Within MACE-MPA-0 (machine-learned potential), Fe$_{2}$NF [R$\bar{3}$m] is found to have a cell volume V (hexagonal axes, Z = 3) of 158.1 Å³.
Rh$_{2}$Al$_{3}$ [P$\bar{3}$m1] was studied in HSE06, where its cell volume V equals 75.81 Å³, its number of formula units Z equals 1 and its volume per atom equals 15.16 Å³.
Within PET-OMat-S (machine-learned potential), Sr$_{2}$RhAuN [P4/mmm] is found to have a unit cell volume (5 atoms) of 112.0 Å³.
Within SG4, BaIn$_{2}$ [P6/mmm] is found to have a cell volume V (3 atoms) of 95.78 Å³.
Within SevenNet-0 (machine-learned potential), Sr$_{4}$Ni$_{4}$Sn$_{7}$Si [Cm] is found to have a cell volume V of 772.4 Å³ and a number of formula units Z of 2.
AgInMo$_{2}$O$_{8}$ [C2] was studied in HSE06, where its cell volume V equals 900.7 Å³ and its number of atoms in the cell equals 72.
Y$_{2}$Mg$_{3}$SiGe [P$\bar{1}$] was studied in r2SCAN, where its unit cell volume equals 312.8 Å³, its number of atoms in the cell equals 14 and its volume per atom equals 22.35 Å³.
Within r2SCAN+rVV10, InGeTe3 [P-31m] is found to have a volume of the unit cell (Z = 2) of 320.7 Å³.
Fe$_{3}$Ni [Cmmm] was studied in PET-OMat-S (machine-learned potential), where its conventional cell volume (Z = 2) equals 91.25 Å³.
Within LDA, ordered AlP$_{0.6}$Sb$_{0.4}$ [R3m] is found to have a unit cell volume (hexagonal axes, 30 atoms) of 693.6 Å³.
AlNb$_{2}$W$_{3}$ [P4/mmm] was studied in PBEsol, where its cell volume (Z = 1) equals 96.67 Å³.
FeRu$_{3}$ [I4/mmm] was studied in SevenNet-l3i5 (machine-learned potential) (remark: not the ground state), where its volume of the unit cell equals 105.5 Å³ and its number of formula units Z equals 2.
Within PBE, LuBeSi [P63/mmc] is found to have a cell volume (6 atoms) of 97.98 Å³.
Within HSE06, NbMo2Ru [Ama2] is found to have a unit cell volume (Z = 4) of 248.9 Å³.
Within PET-MAD-S 1.6 (machine-learned potential), hcp Cu [P6$_{3}$/mmc] is found to have a unit cell volume (2 atoms) of 22.90 Å³.
ScHf$_{2}$InN [P4/mmm] was studied in r2SCAN, where its volume of the conventional unit cell equals 87.90 Å³, its number of atoms in the cell equals 5 and its volume per atom equals 17.58 Å³.
K$_{2}$PdC$_{2}$ [P$\bar{3}$m1] was studied in MACE-MPA-0 (machine-learned potential), where its conventional cell volume (Z = 1) equals 121.6 Å³.
Zr$_{4}$CN$_{2}$ [I$\bar{4}$m2] was studied in PBEsol, where its unit cell volume equals 194.1 Å³ and its number of formula units Z equals 2.
Within HSE06, ordered In$_{0.5}$Al$_{0.5}$Se [P$\bar{1}$] is found to have a unit-cell volume of 230.1 Å³, a number of atoms in the cell of 8 and a volume per atom of 28.77 Å³.
Ag$_{2}$Mo$_{3}$O$_{10}$ [C2/m] was studied in r2SCAN, where its unit cell volume equals 925.8 Å³ and its number of atoms in the cell equals 60.
Ir$_{6}$Cd$_{3}$AlGa$_{2}$ [Cmmm] was studied in PBEsol, where its cell volume V equals 357.7 Å³ and its number of atoms in the cell equals 24.
AgAlS$_{2}$ [P3m1] was studied in OFR2, where its cell volume (Z = 1) equals 72.07 Å³.
Within r2SCAN, V3Mo2Fe [P4/mmm] is found to have a volume of the conventional unit cell of 82.98 Å³ and a number of formula units Z of 1.
Within r2SCAN, AlGa3P3As [Cm] is found to have a volume of the unit cell of 334.6 Å³, a number of formula units Z of 2 and a volume per atom of 20.92 Å³.
Within r2SCAN, Sc3InN4 [Pm-3m] is found to have a unit cell volume (8 atoms) of 94.43 Å³.
Pb2ZnSi2O7 [P-421m] was studied in r2SCAN, where its cell volume (24 atoms) equals 341.0 Å³.
CuAu-ordered AlGaAs2 [P-4m2] was studied in GFN1-xTB (tight binding), where its conventional cell volume equals 91.24 Å³ and its number of formula units Z equals 1.
Within r2SCAN, RaAs2O6 [P-31m] is found to have a unit cell volume (Z = 1) of 126.5 Å³.
strontium hafnium ruthenium oxide (Sr2HfRuO6) [C2/m, #12] was studied in PBEsol, where its cell volume (Z = 2) equals 253.5 Å³ and its volume per atom equals 12.68 Å³.
Within PBEsol, LaDyZn2Ga2 [P3m1] is found to have a unit cell volume of 124.6 Å³ and a number of formula units Z of 1.
Within r2SCAN, La$_{3}$O$_{3}$(BO$_{3}$) [Pmn2$_{1}$] is found to have a volume of the unit cell of 363.8 Å³ and a number of formula units Z of 2.
Within r2SCAN, Cr2OsSi [F-43m] is found to have a unit-cell volume of 204.2 Å³ and a number of atoms in the cell of 16.